compound	symmetry	case	functional	gap of the paramagnet by DMFT [eV]
vanadium(IV) selenide (VSe$_2$)	Pa$\bar{3}$, #205	double counting: following, bands: r2scan, kelvin: 600	r2SCAN+DMFT at 600 K, paramagnetic	1.4